Calculated properties

[PBEsol] Mg5GaSn (P4/mmm), neutral Mg vacancy (14-fold site), 28-atom cell: density of states within about 0.4 eV of the Fermi level = 0.296 states/eV per atom
[r²SCAN] HfMo₂Mn₉ (Cm, No. 8): mean Bader charge (Hf) = 1.47 e, mean Bader charge (Mo) = 0.15 e, mean Bader charge (Mn) = -0.20 e
[r²SCAN] Ni₄RuAl₅ (P4/mmm, No. 123): mean Bader charge (Ni) = -1.75 e, mean Bader charge (Ru) = -2.49 e, mean Bader charge (Al) = 1.90 e
[HSE06] Sn0.758Si0.242Se2 (P-3m1), random alloy: computed band gap = 1.13 eV